Simulation summary

When CoAs2O6 (space group P-31m) is calculated with DFT-r2SCAN, the unit-cell volume is 88.83 Å³ and the number of formula units Z is 1.

We ran r2SCAN+rVV10 on KSnI2Br (space group P21/m) and found that its unit-cell volume is 411.3 Å³ and its number of formula units Z is 2.